Calculated properties

HSE06+BSE run on LaNbO4 (P21/c) (remark: doubtful) finished: binding energy Eb of the lowest-energy direct exciton = 0.560 eV, real part of the complex refractive index at 589 nm with excitonic effects = 2.350; vs measured: LaNbO4 (fergusonite, C2/c): refractive index 2.187 (single crystal, greatest principal value)
G0W0+BSE run on Ba2LaTaO6 (R-3), +0.75% uniaxial strain along [1-100] (remark: doubtful) finished: binding energy Eb of the lowest-energy direct exciton = 0.609 eV, real part of the complex refractive index at 589 nm with excitonic effects = 2.204
HSE06+BSE run on tetragonal NaCaAsO4 (I-4) finished: binding energy Eb of the lowest-energy direct exciton = 1.677 eV, real part of the complex refractive index at 589 nm with excitonic effects = 1.666
HSE06+BSE run on trigonal PbMnZnF6 (P312), lattice fixed to that of BaMnZnF6 finished: binding energy Eb of the lowest-energy direct exciton = 1.443 eV, real part of the complex refractive index at 589 nm with excitonic effects = 1.646
HSE06+BSE run on orthorhombic AuHS (Aem2), nanosheet, thickness 1 layer finished: binding energy Eb of the lowest-energy direct exciton = 0.897 eV, energy of the first bright exciton = 2.083 eV
HSE06+BSE run on tetragonal SrCdF4 (I41/a) finished: binding energy Eb of the lowest-energy direct exciton = 1.350 eV, energy of the first bright exciton = 5.573 eV, real part of the complex refractive index at 589 nm with excitonic effects = 1.549
HSE06+BSE run on RbLiSnCl6 (P312), -0.8% biaxial strain in the (0001) plane finished: binding energy Eb of the lowest-energy direct exciton = 1.972 eV, energy of the first bright exciton = 2.991 eV
G0W0+BSE run on orthorhombic CsBrF2 (Pnnm), (010) biaxial strain, ε = +0.5% finished: binding energy Eb of the lowest-energy direct exciton = 3.878 eV, energy of the first bright exciton = 6.165 eV, real part of the complex refractive index at 589 nm with excitonic effects = 1.516
G0W0+BSE run on SrHfO3 (Imma) finished: binding energy Eb of the lowest-energy direct exciton = 0.527 eV, real part of the complex refractive index at 589 nm with excitonic effects = 2.092
HSE06+BSE run on rhombohedral KBa2TlI6 (R3) finished: binding energy Eb of the lowest-energy direct exciton = 1.028 eV, energy of the first bright exciton = 3.737 eV, real part of the complex refractive index at 589 nm with excitonic effects = 2.112
HSE06+BSE run on rhombohedral LiBrF6 (R-3m) finished: binding energy Eb of the lowest-energy direct exciton = 2.493 eV, energy of the first bright exciton = 2.482 eV
G0W0+BSE run on ScHfTaO6 (P42nm), +4.5% uniaxial strain along [100] finished: binding energy Eb of the lowest-energy direct exciton = 0.535 eV, real part of the complex refractive index at 589 nm with excitonic effects = 2.233
HSE06+BSE run on AgAlGeS4 (I-4), -1% uniaxial strain along [001] finished: binding energy Eb of the lowest-energy direct exciton = 0.476 eV, optical reflectivity at a wavelength of 589 nm = 19.46 %, refractive index at 589 nm = 2.579
HSE06+BSE run on trigonal MgGeF6 (P-31c), lattice fixed to that of MgTiF6 finished: binding energy Eb of the lowest-energy direct exciton = 2.629 eV, energy of the first bright exciton = 6.152 eV, absorption edge at α = 10 μm⁻¹ = 6.046 eV, optical reflectivity at a wavelength of 589 nm = 3.694 %, refractive index at 589 nm = 1.476
G0W0+BSE run on InVO4-III finished: binding energy Eb of the lowest-energy direct exciton = 1.076 eV, energy of the first bright exciton = 4.317 eV, real part of the complex refractive index at 589 nm with excitonic effects = 2.026
HSE06+BSE run on monoclinic ScInTa2O8 (P2) finished: binding energy Eb of the lowest-energy direct exciton = 0.669 eV, real part of the complex refractive index at 589 nm with excitonic effects = 2.202